Calculated properties

* SrBr$_{2}$·6H$_{2}$O in P321: r2SCAN and r2SCAN+rVV10 (remark: signs depend on the cell's orientation) linear electrooptic coefficient r11 (electronic only) -0.21 pm/V, linear electrooptic coefficient r41 (electronic only) 0.00 pm/V
* Ag$_{2}$CdSiTeSe$_{3}$ in Cm: r2SCAN and r2SCAN+rVV10 (remark: signs depend on the cell's orientation) linear electrooptic coefficient r13 (electronic only) -3.19 pm/V, linear electrooptic coefficient r51 (electronic only) -3.16 pm/V, linear electrooptic coefficient r11 (electronic only) -2.08 pm/V, linear electrooptic coefficient r23 (electronic only) 0.85 pm/V, linear electrooptic coefficient r42 (electronic only) 0.83 pm/V, linear electrooptic coefficient r53 (electronic only) -1.70 pm/V
* Rb$_{2}$LiPO$_{4}$ in Cmc2$_{1}$: r²SCAN (remark: signs depend on the cell's orientation) linear electrooptic coefficient r33 (electronic only) 0.58 pm/V, linear electrooptic coefficient r51 (electronic only) -0.68 pm/V, linear electrooptic coefficient r13 (electronic only) -0.68 pm/V, linear electrooptic coefficient r42 (electronic only) 0.23 pm/V, linear electrooptic coefficient r23 (electronic only) 0.23 pm/V
* Ag$_{3}$VSe$_{3}$S in R3m: r2SCAN and r2SCAN+rVV10 (remark: signs depend on the cell's orientation) linear electrooptic coefficient r13 (electronic only) 0.73 pm/V, linear electrooptic coefficient r33 (electronic only) 1.13 pm/V, linear electrooptic coefficient r51 (electronic only) 0.70 pm/V, linear electrooptic coefficient r22 (electronic only) 0.10 pm/V
* NaMg4V3O12 in I-42d: r²SCAN (remark: signs depend on the cell's orientation) linear electrooptic coefficient r41 (electronic only) 0.37 pm/V, linear electrooptic coefficient r63 (electronic only) 0.34 pm/V
* AgInGeTe$_{4}$ in I-4: r2SCAN and r2SCAN+rVV10 (remark: signs depend on the cell's orientation) linear electrooptic coefficient r41 (electronic only) -7.41 pm/V, linear electrooptic coefficient r63 (electronic only) -7.45 pm/V, linear electrooptic coefficient r51 (electronic only) 4.15 pm/V, linear electrooptic coefficient r13 (electronic only) 4.18 pm/V
* Ca$_{11}$Al$_{14}$O$_{32}$ in C2: r²SCAN (remark: signs depend on the cell's orientation) linear electrooptic coefficient r12 (electronic only) 0.15 pm/V, linear electrooptic coefficient r61 (electronic only) 0.15 pm/V, linear electrooptic coefficient r22 (electronic only) -0.23 pm/V, linear electrooptic coefficient r63 (electronic only) 0.07 pm/V, linear electrooptic coefficient r52 (electronic only) 0.07 pm/V, linear electrooptic coefficient r41 (electronic only) 0.07 pm/V
* BaSrMgP$_{2}$ in Cmc2$_{1}$: r2SCAN and r2SCAN+rVV10 (remark: signs depend on the cell's orientation) linear electrooptic coefficient r33 (electronic only) 2.05 pm/V, linear electrooptic coefficient r42 (electronic only) -0.25 pm/V, linear electrooptic coefficient r13 (electronic only) -0.30 pm/V, linear electrooptic coefficient r23 (electronic only) -0.26 pm/V, linear electrooptic coefficient r51 (electronic only) -0.30 pm/V
* LaYV2O8 in I-4m2: r²SCAN (remark: signs depend on the cell's orientation) linear electrooptic coefficient r13 (electronic only) 0.17 pm/V, linear electrooptic coefficient r51 (electronic only) 0.14 pm/V
* C$_{24}$H$_{20}$BCs in I-42m: r2SCAN and r2SCAN+rVV10 (remark: signs depend on the cell's orientation) linear electrooptic coefficient r41 (electronic only) -0.35 pm/V, linear electrooptic coefficient r63 (electronic only) -0.34 pm/V
* BaAgP$_{3}$O$_{9}$ in P2$_{1}$2$_{1}$2$_{1}$: r²SCAN (remark: signs depend on the cell's orientation) linear electrooptic coefficient r41 (electronic only) -0.06 pm/V, linear electrooptic coefficient r52 (electronic only) -0.06 pm/V, linear electrooptic coefficient r63 (electronic only) -0.06 pm/V